Computed values

Compound & Symmetry & System & Theory & Frequency at 50% cumulative lattice thermal conductivity for 100 nm grains [cm-1] & Frequency at 90% cumulative lattice thermal conductivity for 100 nm grains [cm-1] \\
\hline
Na3MoCl6 & P-31c & at 300 K & r2SCAN+U+rVV10 & 34 & 127 \\
defect chalcopyrite HgAl2Se4 & I-4 & at 600 K & r²SCAN & 31 & 102 \\